Calculated properties

With r²SCAN+SOC, we obtain for cubic iron(III) fluoride (space group Pm-3m) a Fe orbital moment for magnetization along [111] of 0.009 Bohr magnetons and a Fe orbital moment for magnetization along [1 −1 0] of 0.009 Bohr magnetons. With BEEF-vdW, we obtain for orthorhombic Mg5Rh6Te (space group Cmmm) a density of electronic states g(E) within roughly 0.4 eV on either side of the Fermi level of 0.297 states/eV per atom. With r²SCAN+rVV10, we obtain for rhombohedral TlBiPo2 (space group R-3m) (absolute temperature 300 K) a third-order anharmonic force in classically sampled thermal configurations as a percent of the harmonic force of 28, a percentage share of four-phonon interactions in the scattering of heat-conducting phonons of 17 and a coherence contribution to lattice thermal conductivity in percent of 11. With r²SCAN+rVV10 with HSE06 band edges, we obtain for Ca_i in trigonal CaMg2Bi2 (space group P-3m1) (under the most favorable growth conditions for the defect) (remark: further charges may be stable) an energy of defect formation with the Fermi level at the gap centre of 1.26 eV. Calculations on monoclinic Y2GaSi (space group P21/m) with r²SCAN yield an elastic stiffness C44 of 83.2 GPa, an elastic stiffness C55 of 56.3 GPa, an elastic stiffness C66 of 56.2 GPa, an elastic stiffness C15 of -6.3 GPa, an elastic stiffness C25 of 6.5 GPa and an elastic stiffness C35 of -4.6 GPa. Calculations on the tetragonal AgGaGeSe4 (001) surface (space group I-4) (half a layer of Ge termination above 2 Se, from the bulk band edges) with r²SCAN+rVV10 yield a surface ionization potential of 5.9 eV. Calculations on Ag2InSe3 (space group Cc) with HSE yield a computed Eg of 0.0 eV. With GGA-PBEsol, we obtain for Ca2AuO2Cl (space group R-3m) (-2% biaxial strain in the (0001) plane) an E_strain of 6.267 meV/atom and a mean in-plane stress σ∥ (positive = tensile) of -2.630 GPa.